Cu$_{2}$ZnGeTe$_{3}$S [Cm] was studied in r²SCAN+rVV10, where its light transmittance τ$_{v}$ of a layer of thickness 10 nm under daylight illumination equals 54 %, its localized surface plasmon resonance quality factor −ε$_{1}$/ε$_{2}$ at 633 nm equals 0.00, its reflectivity R(λ = 633 nm) equals 29 %, its 633 nm reflectivity contrast between light polarizations equals 3 points, its average interband ε$_{2}$ from 800 to 2500 nm equals 6.1 and its ⟨σ$_{abs}$⟩/V over the 700–1350 nm band for a small sphere in H₂O equals 4.0 μm² per μm³.